r2SCAN run on fresnoite-type barium titanium germanate in P4bm (remark: has imaginary modes) finished: most imaginary phonon frequency = -53 1/cm, highest lattice vibrational frequency = 942 1/cm, highest Γ-point LO phonon wavenumber = 935 1/cm
r2SCAN+rVV10 run on a-ZrO2-Al2O3-SiO2 (17.4 mol% SiO2 and 8.7 mol% Al2O3, balance ZrO2) (remark: a learned potential made the glass) finished: mass density (ρ) = 4.768 g/cm^3, Young modulus = 140.823 GPa, mean coordination of the cations = 5.902, average distance between bonded atoms = 2.043 Å, energy of formation from the elements = -3.478 eV/atom